First-principles data

Substitutional N on the S site (N<sub>S</sub>) in Sb<sub>4</sub>Se<sub>3</sub>S<sub>3</sub> (space group Pmc2<sub>1</sub>) (Wyckoff site 2b, x = 0.5, y = 0.45, z = 0.27, growth conditions minimizing the defect formation energy) was studied in r2SCAN+rVV10 with HSE06 band edges, where its ΔE<sub>f</sub>(q = +3) with the Fermi energy at the VBM equals 1.92 eV, its ΔE<sub>f</sub>(q = +1) with the Fermi energy at the VBM equals 2.76 eV and its ΔE<sub>f</sub>(q = -1) with the Fermi energy at the VBM equals 3.05 eV. Within r2SCAN+rVV10 with HSE06 band edges, substitutional Eu on the Bi site (Eu<sub>Bi</sub>) in Ba<sub>2</sub>BiInS<sub>5</sub> (space group Cmc2<sub>1</sub>) (at the chemical potential limit most favorable to the defect) is found to have a ΔE<sub>f</sub>(q = 0) with the Fermi energy at the VBM of 0.16 eV and a ΔE<sub>f</sub>(q = -1) with the Fermi energy at the VBM of 1.40 eV. N on O's site in V2O3(SeO4)2 (space group C2/c) (site 8f at 0.24 0.15 0.28, in equilibrium with the phases into which the crystal would decompose) was studied in r2SCAN with HSE06 band edges (remark: further charges may be stable), where its ΔE<sub>f</sub>(q = 0) with the Fermi energy at the VBM equals 3.98 eV and its ΔE<sub>f</sub>(q = -1) with the Fermi energy at the VBM equals 7.50 eV. A Ga vacancy (V<sub>Ga</sub>) in gallium phosphide (at the chemical potential limit most favorable to the defect) was studied in r2SCAN with HSE06 band edges (remark: further charges may be stable), where its ΔE<sub>f</sub>(q = -3) with the Fermi energy at the VBM equals 6.49 eV. A Fe interstitial (Fe<sub>i</sub>) in silicon (at the chemical potential limit most favorable to the defect) was studied in r2SCAN with HSE06 band edges, where its ΔE<sub>f</sub>(q = +2) with the Fermi energy at the VBM equals 2.10 eV, its ΔE<sub>f</sub>(q = +1) with the Fermi energy at the VBM equals 1.91 eV, its ΔE<sub>f</sub>(q = 0) with the Fermi energy at the VBM equals 2.37 eV and its ΔE<sub>f</sub>(q = -1) with the Fermi energy at the VBM equals 3.96 eV. Pr on Cu's site in Cu6TaNbSe8 (space group F-43m) (in the growth that favours it most) was studied in r2SCAN with HSE06 band edges (remark: further charges may be stable), where its ΔE<sub>f</sub>(q = +2) with the Fermi energy at the VBM equals 1.24 eV, its ΔE<sub>f</sub>(q = +1) with the Fermi energy at the VBM equals 1.97 eV and its ΔE<sub>f</sub>(q = 0) with the Fermi energy at the VBM equals 3.62 eV. Within r2SCAN+rVV10 with HSE06 band edges, substitutional N on the Te site (N<sub>Te</sub>) in Hg<sub>2</sub>ZnTe<sub>3</sub> (space group Cc) (Wyckoff position 4a at (0.12, 0.43, 0.36), chemical potentials most favourable to the defect) is found to have a ΔE<sub>f</sub>(q = +1) with the Fermi energy at the VBM of 4.49 eV, a ΔE<sub>f</sub>(q = 0) with the Fermi energy at the VBM of 3.73 eV and a ΔE<sub>f</sub>(q = -1) with the Fermi energy at the VBM of 3.74 eV. A Sr vacancy (V<sub>Sr</sub>) in Sr<sub>3</sub>TeS<sub>2</sub> (space group Immm) (4i, frac. coords. 0 0 0.32, growth conditions minimizing the defect's E<sub>form</sub>) was studied in r2SCAN+rVV10 with HSE06 band edges (remark: further charges may be stable), where its ΔE<sub>f</sub>(q = +4) with the Fermi energy at the VBM equals 2.08 eV, its ΔE<sub>f</sub>(q = +3) with the Fermi energy at the VBM equals 1.93 eV, its ΔE<sub>f</sub>(q = +2) with the Fermi energy at the VBM equals 1.58 eV, its ΔE<sub>f</sub>(q = +1) with the Fermi energy at the VBM equals 2.23 eV, its ΔE<sub>f</sub>(q = 0) with the Fermi energy at the VBM equals 2.40 eV and its ΔE<sub>f</sub>(q = -1) with the Fermi energy at the VBM equals 2.76 eV. Within r2SCAN+rVV10 with HSE06 band edges, As on the In site (As<sub>In</sub>) in InAsSe<sub>3</sub> (space group C2/m) (at the chemical potential limit most favorable to the defect) (remark: further charges may be stable) is found to have a ΔE<sub>f</sub>(q = +2) with the Fermi energy at the VBM of 0.52 eV, a ΔE<sub>f</sub>(q = +1) with the Fermi energy at the VBM of 0.13 eV and a ΔE<sub>f</sub>(q = 0) with the Fermi energy at the VBM of 0.01 eV. Within r2SCAN with HSE06 band edges, substitutional N on the O site (N<sub>O</sub>) in double perovskite La<sub>2</sub>MgGeO<sub>6</sub> (at the chemical potential limit most favorable to the defect) is found to have a ΔE<sub>f</sub>(q = +2) with the Fermi energy at the VBM of 0.25 eV, a ΔE<sub>f</sub>(q = 0) with the Fermi energy at the VBM of 2.95 eV and a ΔE<sub>f</sub>(q = -1) with the Fermi energy at the VBM of 5.00 eV. Substitutional Cl on the O site (Cl<sub>O</sub>) in CaNb<sub>2</sub>O<sub>4</sub> (space group Pbcm) (defect at 4d (0.49, 0.64, 0.25), synthesis conditions under which it forms most readily) was studied in r2SCAN with HSE06 band edges (remark: further charges may be stable), where its ΔE<sub>f</sub>(q = 0) with the Fermi energy at the VBM equals 2.69 eV and its ΔE<sub>f</sub>(q = -1) with the Fermi energy at the VBM equals 3.74 eV. Substitutional Cd on the Ag site (Cd<sub>Ag</sub>) in AgAuO<sub>2</sub> (space group P2<sub>1</sub>/c) (atomic chemical potentials pinned by the products of host decomposition) was studied in r2SCAN with HSE06 band edges (remark: further charges may be stable), where its ΔE<sub>f</sub>(q = 0) with the Fermi energy at the VBM equals 1.91 eV. Substitutional Cl on the O site (Cl<sub>O</sub>) in magnesium orthogermanate (space group Pnma) (8d (0.16, 0.52, 0.27), at the defect's most favourable chemical potentials) was studied in r2SCAN with HSE06 band edges, where its ΔE<sub>f</sub>(q = +1) with the Fermi energy at the VBM equals -1.44 eV, its ΔE<sub>f</sub>(q = 0) with the Fermi energy at the VBM equals 3.18 eV and its ΔE<sub>f</sub>(q = -1) with the Fermi energy at the VBM equals 7.58 eV. F on S's site in CuSbS3 (space group R-3) (in the growth that favours it most) was studied in r2SCAN+rVV10 with HSE06 band edges (remark: further charges may be stable), where its ΔE<sub>f</sub>(q = +1) with the Fermi energy at the VBM equals 0.28 eV. Within r2SCAN with HSE06 band edges, Sr on Ag's site in SrAgAsO4 (space group Cmcm) (in equilibrium with the phases into which the crystal would decompose) is found to have a ΔE<sub>f</sub>(q = +1) with the Fermi energy at the VBM of -0.70 eV, a ΔE<sub>f</sub>(q = 0) with the Fermi energy at the VBM of 2.37 eV and a ΔE<sub>f</sub>(q = -1) with the Fermi energy at the VBM of 5.88 eV. Interstitial Ge (Ge<sub>i</sub>) in chalcopyrite cadmium germanium arsenide (at the chemical potential limit most favorable to the defect) was studied in r2SCAN+rVV10 with HSE06 band edges (remark: further charges may be stable), where its ΔE<sub>f</sub>(q = +3) with the Fermi energy at the VBM equals 2.80 eV, its ΔE<sub>f</sub>(q = +2) with the Fermi energy at the VBM equals 2.02 eV, its ΔE<sub>f</sub>(q = +1) with the Fermi energy at the VBM equals 2.52 eV and its ΔE<sub>f</sub>(q = 0) with the Fermi energy at the VBM equals 3.04 eV. Within r2SCAN with HSE06 band edges, interstitial O (O<sub>i</sub>) in SbO<sub>2</sub>F (space group Cc) (atomic chemical potentials pinned by the products of host decomposition) is found to have a ΔE<sub>f</sub>(q = 0) with the Fermi energy at the VBM of 3.09 eV and a ΔE<sub>f</sub>(q = -1) with the Fermi energy at the VBM of 6.32 eV. Within r2SCAN+rVV10 with HSE06 band edges, substitutional P on the S site (P<sub>S</sub>) in 3R-molybdenum disulfide (space group R3m) (Wyckoff position 3a at (0, 0, 0.42), chemical potentials most favourable to the defect) is found to have a ΔE<sub>f</sub>(q = 0) with the Fermi energy at the VBM of 1.27 eV and a ΔE<sub>f</sub>(q = -1) with the Fermi energy at the VBM of 1.35 eV. Interstitial O (O<sub>i</sub>) in LaV<sub>2</sub>O<sub>6</sub>(IO<sub>3</sub>) (space group Pbcm) (atomic chemical potentials pinned by the products of host decomposition) was studied in r2SCAN with HSE06 band edges (remark: further charges may be stable), where its ΔE<sub>f</sub>(q = -2) with the Fermi energy at the VBM equals 6.61 eV. Substitutional K on the Ba site (K<sub>Ba</sub>) in BaSr<sub>4</sub>Au<sub>2</sub>O<sub>8</sub> (space group I4/mmm) (at the chemical potential limit most favorable to the defect) was studied in r2SCAN with HSE06 band edges (remark: further charges may be stable), where its ΔE<sub>f</sub>(q = 0) with the Fermi energy at the VBM equals 1.05 eV and its ΔE<sub>f</sub>(q = -1) with the Fermi energy at the VBM equals 1.63 eV. Within r2SCAN with HSE06 band edges, substitutional Sb on the Te site (Sb<sub>Te</sub>) in Cu<sub>2</sub>TiTe<sub>3</sub> (space group C2/m) (4i, frac. coords. 0.25 0 0.21, growth conditions minimizing the defect's E<sub>form</sub>) is found to have a ΔE<sub>f</sub>(q = 0) with the Fermi energy at the VBM of 0.51 eV and a ΔE<sub>f</sub>(q = -1) with the Fermi energy at the VBM of 0.52 eV. Within r2SCAN with HSE06 band edges, an O vacancy (V<sub>O</sub>) in NASICON NaSn<sub>2</sub>(PO<sub>4</sub>)<sub>3</sub> (space group R-3c) (36f (0.02, 0.19, 0.91), growth conditions giving the lowest defect formation energy) (remark: further charges may be stable) is found to have a ΔE<sub>f</sub>(q = +2) with the Fermi energy at the VBM of -3.09 eV, a ΔE<sub>f</sub>(q = +1) with the Fermi energy at the VBM of -0.33 eV and a ΔE<sub>f</sub>(q = 0) with the Fermi energy at the VBM of 1.59 eV. Substitutional N on the P site (N<sub>P</sub>) in FeSi<sub>4</sub>P<sub>4</sub> (space group P1) (Wyckoff position 1a at (0.76, 0.64, 0.56), chemical potentials most favourable to the defect) was studied in r2SCAN with HSE06 band edges, where its ΔE<sub>f</sub>(q = 0) with the Fermi energy at the VBM equals 2.01 eV, its ΔE<sub>f</sub>(q = -1) with the Fermi energy at the VBM equals 4.04 eV and its ΔE<sub>f</sub>(q = -2) with the Fermi energy at the VBM equals 5.97 eV. An O vacancy (V<sub>O</sub>) in Ba<sub>3</sub>Al(BO<sub>3</sub>)<sub>3</sub> (space group R-3) (18f (0.04, 0.14, 0.38), growth conditions giving the lowest defect formation energy) was studied in r2SCAN with HSE06 band edges, where its ΔE<sub>f</sub>(q = +2) with the Fermi energy at the VBM equals -5.38 eV, its ΔE<sub>f</sub>(q = +1) with the Fermi energy at the VBM equals -1.11 eV, its ΔE<sub>f</sub>(q = 0) with the Fermi energy at the VBM equals 2.44 eV, its ΔE<sub>f</sub>(q = -1) with the Fermi energy at the VBM equals 8.07 eV and its ΔE<sub>f</sub>(q = -2) with the Fermi energy at the VBM equals 14.21 eV.